Computed values

With r2SCAN+rVV10, we obtain for trigonal InSiTe<sub>3</sub> [P-31m, no. 162] an energy of the cheapest swap of two unlike atoms of 1.92 eV.
Calculations on TaIrSi [F-43m] (elements: metals) with r2SCAN yield an energy of the cheapest swap of two unlike atoms of 3.87 eV.
With r2SCAN+rVV10, we obtain for tetragonal AgCd<sub>2</sub>AlTe<sub>4</sub> [I-42m, no. 121] an energy of the cheapest swap of two unlike atoms of 0.24 eV.
Calculations on hexagonal LaNi<sub>5</sub> [P6/mmm, no. 191] (elements: metals) with LDA (remark: another defect is cheaper) yield an energy of the cheapest swap of two unlike atoms of 4.59 eV.